Calculated properties

[r2SCAN and HSE06] Ag2MnGeS4 (space group I-4): elastic modulus c11 = 76.0 GPa, elastic modulus c12 = 55.6 GPa, elastic modulus c13 = 54.8 GPa, elastic modulus c33 = 73.1 GPa, elastic modulus c44 = 18.8 GPa, elastic modulus c66 = 25.0 GPa
[r2SCAN+U] monoclinic Na3Fe2SbO6 (space group C2/m, No. 12): elastic modulus c44 = 41.9 GPa, elastic modulus c55 = 49.9 GPa, elastic modulus c66 = 15.6 GPa, elastic modulus c15 = 3.5 GPa, elastic modulus c25 = 0.5 GPa, elastic modulus c35 = 5.4 GPa
[r2SCAN] Mg7Al22O40 (space group Cm): elastic modulus c11 = 373 GPa, elastic modulus c12 = 128 GPa, elastic modulus c13 = 97.8 GPa, elastic modulus c22 = 395 GPa, elastic modulus c23 = 97.8 GPa, elastic modulus c33 = 416 GPa
[r2SCAN+rVV10] C10H4N2S2 (space group P-1): elastic modulus c44 = 9.5 GPa, elastic modulus c55 = 5.1 GPa, elastic modulus c66 = 3.3 GPa, elastic modulus c14 = 0.1 GPa, elastic modulus c15 = 0.1 GPa, elastic modulus c16 = -0.6 GPa
[r2SCAN+U] monoclinic BaTmFe4O7 (space group P21, No. 4): elastic modulus c44 = 46.5 GPa, elastic modulus c55 = 33.2 GPa, elastic modulus c66 = 48.4 GPa, elastic modulus c15 = -6.7 GPa, elastic modulus c25 = -1.5 GPa, elastic modulus c35 = 2.6 GPa
[r2SCAN+rVV10] La6OsCl10 (space group P-1): elastic modulus c45 = 2.1 GPa, elastic modulus c46 = 0.6 GPa, elastic modulus c56 = 2.2 GPa
[r2SCAN] monoclinic Tm2Cr2C3 (space group C2/m, No. 12): elastic modulus c11 = 273 GPa, elastic modulus c12 = 95.5 GPa, elastic modulus c13 = 109 GPa, elastic modulus c22 = 276 GPa, elastic modulus c23 = 104 GPa, elastic modulus c33 = 305 GPa
[r2SCAN] orthorhombic ordered Ga0.25Al0.75N (space group Pmn21, No. 31): elastic modulus c44 = 115 GPa, elastic modulus c55 = 115 GPa, elastic modulus c66 = 129 GPa
[r2SCAN] orthorhombic Zn4MnSe4S (space group Imm2, No. 44): elastic modulus c11 = 108 GPa, elastic modulus c12 = 32.1 GPa, elastic modulus c13 = 53.6 GPa, elastic modulus c22 = 107 GPa, elastic modulus c23 = 53.3 GPa, elastic modulus c33 = 87.6 GPa
[r2SCAN] orthorhombic Y3Mg4Pd4 (space group Immm, No. 71): elastic modulus c11 = 95.1 GPa, elastic modulus c12 = 67.2 GPa, elastic modulus c13 = 73.8 GPa, elastic modulus c22 = 98.6 GPa, elastic modulus c23 = 55.6 GPa, elastic modulus c33 = 91.6 GPa
[r2SCAN] monoclinic Cu2GeS3 (space group Cc, No. 9): elastic modulus c11 = 145 GPa, elastic modulus c12 = 56.5 GPa, elastic modulus c13 = 47.6 GPa, elastic modulus c22 = 146 GPa, elastic modulus c23 = 48.4 GPa, elastic modulus c33 = 143 GPa
[r2SCAN+rVV10] monoclinic Cs6GaSb3 (space group P21/m, No. 11): elastic modulus c44 = 9.3 GPa, elastic modulus c55 = 11.4 GPa, elastic modulus c66 = 7.3 GPa, elastic modulus c15 = -2.0 GPa, elastic modulus c25 = 0.9 GPa, elastic modulus c35 = 0.3 GPa
[r2SCAN] NiRuS4 (space group P21/c): elastic modulus c11 = 293 GPa, elastic modulus c12 = 39.4 GPa, elastic modulus c13 = 41.6 GPa, elastic modulus c22 = 306 GPa, elastic modulus c23 = 54.8 GPa, elastic modulus c33 = 300 GPa
[r2SCAN+U and HSE06] hexagonal AgCuFe2O4 (space group P-6m2, No. 187): elastic modulus c11 = 222 GPa, elastic modulus c12 = 82.4 GPa, elastic modulus c13 = 105 GPa, elastic modulus c33 = 433 GPa, elastic modulus c44 = 15.5 GPa
[r2SCAN+rVV10] monoclinic Ba8N2S (space group C2/m, No. 12): elastic modulus c46 = -2.0 GPa
[r2SCAN] monoclinic MgScNb2N4 (space group P2/m, No. 10): elastic modulus c44 = 164 GPa, elastic modulus c55 = 162 GPa, elastic modulus c66 = 158 GPa, elastic modulus c15 = -36.3 GPa, elastic modulus c25 = 37.5 GPa, elastic modulus c35 = -1.2 GPa
[r2SCAN] Ba3Gd4O9 (space group R3): elastic modulus c11 = 178 GPa, elastic modulus c12 = 86.5 GPa, elastic modulus c13 = 58.5 GPa, elastic modulus c33 = 184 GPa, elastic modulus c44 = 34.2 GPa, elastic modulus c14 = -1.9 GPa
[r2SCAN] orthorhombic Zr3RhN (space group Cmcm, No. 63): elastic modulus c44 = 59.0 GPa, elastic modulus c55 = 100 GPa, elastic modulus c66 = 91.4 GPa
[r2SCAN] tetragonal Y2MgHf (space group P4/mmm, No. 123): elastic modulus c11 = 94.6 GPa, elastic modulus c12 = 11.2 GPa, elastic modulus c13 = 41.7 GPa, elastic modulus c33 = 73.7 GPa, elastic modulus c44 = 49.3 GPa, elastic modulus c66 = 24.7 GPa
[r2SCAN] orthorhombic CuAgAl2 (space group Cmcm, No. 63): elastic modulus c44 = 17.9 GPa, elastic modulus c55 = 47.8 GPa, elastic modulus c66 = 12.6 GPa
[r2SCAN+rVV10] triclinic C16H16CoN2O4 (space group P-1, No. 2): elastic modulus c24 = 4.8 GPa, elastic modulus c25 = -6.4 GPa, elastic modulus c26 = 4.2 GPa, elastic modulus c34 = 32.7 GPa, elastic modulus c35 = -18.2 GPa, elastic modulus c36 = -6.6 GPa
[r2SCAN] monoclinic Zr2PtSi2 (space group C2/m, No. 12): elastic modulus c44 = 92.7 GPa, elastic modulus c55 = 97.5 GPa, elastic modulus c66 = 97.0 GPa, elastic modulus c15 = -0.7 GPa, elastic modulus c25 = 10.2 GPa, elastic modulus c35 = 9.4 GPa
[r2SCAN] La2SbO5F (space group P21/c): elastic modulus c11 = 222 GPa, elastic modulus c12 = 103 GPa, elastic modulus c13 = 89.4 GPa, elastic modulus c22 = 211 GPa, elastic modulus c23 = 110 GPa, elastic modulus c33 = 276 GPa
[r2SCAN+rVV10] orthorhombic SrAg2AlSe4 (space group I222, No. 23): elastic modulus c44 = 16.8 GPa, elastic modulus c55 = 15.7 GPa, elastic modulus c66 = 20.1 GPa